First-principles data

| crystal | symmetry | functional | remark | result | measured |
|---|---|---|---|---|---|
| Cs₂CeNp₂S₆ | C2/m | r2SCAN+rVV10 | - | energy above the convex hull 6 meV/atom; atomisation energy per atom 5.10 eV/atom; density 4.94 g cm⁻³ | - |
| PbUZrO₆ | P3̄1c | r²SCAN | - | energy above the convex hull 82 meV/atom; atomisation energy per atom 6.39 eV/atom; density 7.32 g cm⁻³; formation energy per atom including spin-orbit coupling -2.935 eV/atom | - |
| Ba4N2ClF | R-3m | r2SCAN+rVV10 | - | energy above the convex hull 2 meV/atom; atomisation energy per atom 4.43 eV/atom; density 5.29 g cm⁻³ | - |
| SnReO₄Cl | Pmn2₁ | r2SCAN+rVV10 | - | energy above the convex hull 97 meV/atom; atomisation energy per atom 5.07 eV/atom; density 5.57 g cm⁻³; formation energy per atom including spin-orbit coupling -1.597 eV/atom | - |
| AmCmZr₂O₇ | Imma | r²SCAN | - | energy above the convex hull 1 meV/atom; atomisation energy per atom 7.00 eV/atom; density 8.58 g cm⁻³; M_tot 1 μB per formula unit; formation energy per atom including spin-orbit coupling -3.604 eV/atom | - |
| LiNpO2(PO4) | P-1 | r²SCAN | - | energy above the convex hull 0.0 meV/atom; atomisation energy per atom 5.67 eV/atom; density 5.12 g cm⁻³; formation energy per atom including spin-orbit coupling -2.758 eV/atom | - |
| C₂₂H₈F₈ | P1̄ | r2SCAN+rVV10 | - | energy above the convex hull 388 meV/atom; atomisation energy per atom 5.46 eV/atom; density 1.83 g cm⁻³ | - |
| C19H14N2 | P-1 | r2SCAN+rVV10 | - | energy above the convex hull 187 meV/atom; atomisation energy per atom 5.36 eV/atom; density 1.35 g cm⁻³ | - |
| RbInHfF₆ | P3̄1c | r²SCAN | - | energy above the convex hull 71 meV/atom; atomisation energy per atom 4.99 eV/atom; density 4.99 g cm⁻³; formation energy per atom including spin-orbit coupling -3.343 eV/atom | - |
| ordered BaTe₀.₅Se₀.₅ | P4/mmm | r2SCAN+rVV10 | - | energy above the convex hull 38 meV/atom; atomisation energy per atom 4.63 eV/atom; density 5.02 g cm⁻³; formation energy per atom including spin-orbit coupling -2.213 eV/atom | - |
| Ca₃C₃I₂ | Cmcm | r²SCAN | - | energy above the convex hull 90 meV/atom; atomisation energy per atom 4.74 eV/atom; density 3.80 g cm⁻³; formation energy per atom including spin-orbit coupling -0.778 eV/atom | - |
| NaBaInTe₃ | P2₁/m | r2SCAN+rVV10 | - | energy above the convex hull 42 meV/atom; atomisation energy per atom 3.41 eV/atom; density 4.98 g cm⁻³; formation energy per atom including spin-orbit coupling -1.150 eV/atom | - |
| Tl₂UBr₄F₂ | C2/m | r2SCAN+U | - | energy above the convex hull 45 meV/atom; density 6.20 g cm⁻³ | - |
| RbInNpCl₆ | P4₂nm | r2SCAN+U | - | energy above the convex hull 145 meV/atom; density 3.19 g cm⁻³ | - |
| Mg2GaCrN4 | Pmn21 | r²SCAN | - | energy above the convex hull 70 meV/atom; atomisation energy per atom 4.36 eV/atom; density 4.00 g cm⁻³ | - |
| LaCrN₃ | C2/c | r²SCAN | - | energy above the convex hull 156 meV/atom; atomisation energy per atom 5.32 eV/atom; density 5.21 g cm⁻³ | - |
| KPrTe₂ | R3̄m | r2SCAN+rVV10 | 4f levels left out | energy above the convex hull 0.0 meV/atom; density 4.83 g cm⁻³; formation energy per atom including spin-orbit coupling -1.661 eV/atom | - |
| TlLuGeSe₃ | P2₁/m | r2SCAN+rVV10 | - | energy above the convex hull 26 meV/atom; atomisation energy per atom 4.27 eV/atom; density 6.84 g cm⁻³; formation energy per atom including spin-orbit coupling -1.055 eV/atom | - |
| C₁₁H₁₀N₂O₅ | P1̄ | r2SCAN+rVV10 | - | energy above the convex hull 362 meV/atom; atomisation energy per atom 4.96 eV/atom; density 1.60 g cm⁻³ | - |
| Ta₃V(PO₄)₆ | P1 | r2SCAN+U | - | energy above the convex hull 0.0 meV/atom; density 4.03 g cm⁻³; formation energy per atom including spin-orbit coupling -2.771 eV/atom | - |
| K₂PbRh₂O₆ | C2/m | r²SCAN | - | energy above the convex hull 0.0 meV/atom; atomisation energy per atom 4.22 eV/atom; density 6.03 g cm⁻³; formation energy per atom including spin-orbit coupling -1.252 eV/atom | - |
| ZnMoF5 | P21/c | r2SCAN+U | - | energy above the convex hull 67 meV/atom; density 4.46 g cm⁻³ | - |
| C₂₈H₃₆N₁₂ | P1̄ | r2SCAN+rVV10 | - | energy above the convex hull 267 meV/atom; atomisation energy per atom 4.67 eV/atom; density 1.34 g cm⁻³ | - |
| NaTlAg2Cl6 | R3 | r2SCAN+rVV10 | - | energy above the convex hull 8 meV/atom; atomisation energy per atom 2.84 eV/atom; density 4.48 g cm⁻³; formation energy per atom including spin-orbit coupling -1.057 eV/atom | - |
| C₁₅H₁₅Br₂NO₄ | P1̄ | r2SCAN+rVV10 | - | energy above the convex hull 241 meV/atom; atomisation energy per atom 4.84 eV/atom; density 1.82 g cm⁻³ | - |
| Li₅NpN₄ | Immm | r²SCAN | - | energy above the convex hull 69 meV/atom; atomisation energy per atom 3.97 eV/atom; density 5.09 g cm⁻³; formation energy per atom including spin-orbit coupling -0.861 eV/atom | - |
| Na4Ce3PaTe8 | R-3m | r2SCAN+rVV10 | - | energy above the convex hull 14 meV/atom; atomisation energy per atom 4.21 eV/atom; density 5.50 g cm⁻³; formation energy per atom including spin-orbit coupling -1.423 eV/atom | - |
| CrPaTaO₆ | C2/c | r2SCAN+U | - | energy above the convex hull 174 meV/atom; density 7.62 g cm⁻³; formation energy per atom including spin-orbit coupling -3.074 eV/atom | - |
| Ti2Mn2Rh2GaAl | P-4m2 | r²SCAN | - | energy above the convex hull 54 meV/atom; atomisation energy per atom 4.77 eV/atom; density 7.37 g cm⁻³ | - |
| CsSrAlSe3 | Cmcm | r2SCAN+rVV10 | - | energy above the convex hull 77 meV/atom; atomisation energy per atom 4.07 eV/atom; density 4.02 g cm⁻³ | - |
| Ag₃Cr₃TiS₈ | Cm | r²SCAN | - | energy above the convex hull 14 meV/atom; atomisation energy per atom 4.04 eV/atom; density 4.53 g cm⁻³ | - |
| CaFeF₅ | P2₁/c | r2SCAN+U | - | energy above the convex hull 15 meV/atom; density 3.19 g cm⁻³ | density 3.22 g/cm³ |